{"compound": "MgCdSi2As4", "space_group": "I-4", "method": "HSE06", "unit cell volume [Å³]": 378.7, "number of atoms in the cell": 16, "volume per atom [Å³]": 23.67}
{"compound": "InPt₂Mg", "space_group": "P4/mmm", "method": "SOGGA", "unit cell volume (Z = 1) [Å³]": 64.47}
{"compound": "HfO2", "space_group": "Pnma", "method": "PBE", "unit cell volume (Z = 4) [Å³]": 250.2, "volume per atom [Å³]": 20.85}
{"compound": "InNi₆Si", "space_group": "P4/mmm", "method": "LDA", "volume of the conventional unit cell (8 atoms) [Å³]": 88.48}
{"compound": "NiPtCoFe", "space_group": "R3m", "method": "PET-OMat-S (machine-learned potential)", "unit cell volume (hexagonal axes) [Å³]": 150.8, "number of atoms in the cell": 12, "volume per atom [Å³]": 12.56}
{"compound": "Al₃NiPt₂Hf₃", "space_group": "P6̄2m", "method": "BLYP", "unit cell volume [Å³]": 158.7, "number of atoms in the cell": 9}
{"compound": "Ag2Be6GaAlO10", "space_group": "P-3m1", "method": "r2SCAN", "unit cell volume [Å³]": 172.6, "number of atoms in the cell": 20}
{"compound": "CdHgSeTe", "space_group": "R3m", "method": "LDA", "unit cell volume (hexagonal axes) [Å³]": 362.3, "number of formula units Z": 3}
{"compound": "Pt₆Co₇", "space_group": "R3̄m", "method": "r2SCAN", "unit cell volume (hexagonal axes) [Å³]": 509.3, "number of formula units Z": 3}
{"compound": "GaKCs₂Sb₂", "space_group": "Ibam", "method": "r2SCAN+rVV10", "cell volume V [Å³]": 963.8, "number of atoms in the cell": 24}
{"compound": "Ag3NpO4", "space_group": "Fmmm", "method": "SevenNet-l3i5 (machine-learned potential)", "cell volume V (64 atoms) [Å³]": 981.6}
{"compound": "Au₂RuTi", "space_group": "P4/mmm", "method": "MACE-MPA-0 (machine-learned potential)", "unit-cell volume (4 atoms) [Å³]": 63.87}
{"compound": "Sn₂SrBaN₄", "space_group": "I4̄", "method": "PET-MAD-S 1.6 (machine-learned potential)", "volume of the conventional unit cell [Å³]": 282.6, "number of formula units Z": 2}
{"compound": "InCdCsTe₃", "space_group": "C2/c", "method": "PBE", "unit-cell volume [Å³]": 4082, "number of atoms in the cell": 96}
{"compound": "Ag₂CaSiSe₄", "space_group": "I222", "method": "PBEsol", "unit cell volume [Å³]": 373.3, "number of atoms in the cell": 16}
{"compound": "TiHfO₄", "space_group": "P2/c", "method": "SevenNet-l3i5 (machine-learned potential)", "unit cell volume (12 atoms) [Å³]": 155.4}
{"compound": "PbBaF₂Cl₂", "space_group": "R3̄m", "method": "SevenNet-0 (machine-learned potential)", "volume of the conventional unit cell (hexagonal axes, Z = 3) [Å³]": 480.0}
{"compound": "MnPd", "space_group": "P4/mmm", "method": "MS2", "unit cell volume [Å³]": 28.81, "number of atoms in the cell": 2, "volume per atom [Å³]": 14.41}
{"compound": "NbKSe₂", "space_group": "Cm", "method": "r2SCAN+rVV10", "unit cell volume (24 atoms) [Å³]": 566.2, "volume per atom [Å³]": 23.59}
{"compound": "Mo₂NbTi", "space_group": "Fm3̄m", "method": "PBE", "unit-cell volume [Å³]": 261.4, "number of formula units Z": 4}
{"compound": "Cu₄Ni₅", "space_group": "I4/mmm", "method": "MACE-MPA-0 (machine-learned potential)", "volume of the unit cell [Å³]": 204.5, "number of formula units Z": 2, "volume per atom [Å³]": 11.36}
{"compound": "CoPS₃", "space_group": "C2/m", "method": "LAK", "unit cell volume (Z = 4) [Å³]": 407.2}
{"compound": "Ni₁₇Ba₂", "space_group": "R3̄m", "method": "r2SCAN", "unit-cell volume (hexagonal axes) [Å³]": 760.4, "number of formula units Z": 3, "volume per atom [Å³]": 13.34}
{"compound": "Na2Al2Se3", "space_group": "C2/m", "method": "r2SCAN", "unit cell volume (28 atoms) [Å³]": 681.5, "volume per atom [Å³]": 24.34}
{"compound": "monoclinic Li₂CO₃", "method": "MS2", "volume of the conventional unit cell [Å³]": 231.1, "number of atoms in the cell": 24}
{"compound": "GeSiTe3", "space_group": "C2/m", "method": "vdW-DF3-opt2", "unit-cell volume [Å³]": 718.0, "number of formula units Z": 4, "volume per atom [Å³]": 35.90}
{"compound": "Cu₃Mg₂Sc", "space_group": "P4/mmm", "method": "r2SCAN", "volume of the conventional unit cell [Å³]": 95.22, "number of atoms in the cell": 6}
{"compound": "Zn₂Bi₆Te₄Se₂S₅", "space_group": "P3̄m1", "method": "r2SCAN+rVV10", "volume of the conventional unit cell (Z = 1) [Å³]": 536.9, "volume per atom [Å³]": 28.26}
{"compound": "CuFeLa₂Ge₂", "space_group": "P6̄m2", "method": "r2SCAN", "unit cell volume (6 atoms) [Å³]": 132.7, "volume per atom [Å³]": 22.11}
{"compound": "Ba2CuTeO6", "space_group": "C2/m", "method": "LDA", "volume of the unit cell [Å³]": 539.6, "number of formula units Z": 4}
{"compound": "Zn₂Ho", "space_group": "Imma", "method": "r2SCAN", "unit-cell volume [Å³]": 231.2, "number of formula units Z": 4, "volume per atom [Å³]": 19.27}
{"compound": "InScP₂", "space_group": "P4/mmm", "method": "PBEsol", "unit cell volume (Z = 1) [Å³]": 78.20, "volume per atom [Å³]": 19.55}